Calculated properties

Ti8C3N4 (I4/mmm, #139), dilute Cu impurity by r²SCAN → change of volume by one atom of Cu 9.3 Å³
Ti8C7 (P4332), dilute Cu solute by r²SCAN → change of volume by one atom of Cu 9.3 Å³